First-principles data

Compound & Space group & System & Theory & Remark & Result \\
\hline
orthorhombic MoO$_3$ & Pbcn & - & HSEsol & - & magnetic moment per atom 0.0 μB per atom \\
monoclinic MgNiSi$_2$ & P2$_1$/m & - & r2SCAN & - & elastic stiffness constant C$_{46}$ 2.4 GPa \\
a-Te-As-Ge (34 at.% As and 29 at.% Ge, balance Te) & - & - & r2SCAN with HSE06's shift & a learned potential made the glass & index of refraction at 1550 nm 4.273 \\
BaCuAgGeS3Se & P1 & - & HSE06 & without LO-TO splitting & top zone-centre optical mode 391 cm-1 \\
monoclinic Al$_2$Ga$_2$SeTe$_5$ & Cm & - & r2SCAN+D3(BJ) & doubtful & electron effective mass m* 0.43 m₀ \\
monoclinic K$_4$Na$_2$O$_6$Te & P2$_1$/c & - & r2SCAN & - & E(VB) − E(VB−1) 0.00 eV \\
cubic H$_6$PdRb$_2$ & Fm-3m & +0.5% biaxial strain in the (001) plane & LDA+SOC & doubtful & directional harmonic mean hole mass ⟨1/m$_h$*⟩⁻¹ 1.944 m₀ \\
monoclinic Al$_2$SSe & P2$_1$/m & on the lattice of Ga2SeS & r2SCAN+D3(BJ) & - & mean nearest-neighbour distance 2.347 Å; mean distance d$_{avg}$ of the 4 nearest atoms from the Al site 2.423 Å \\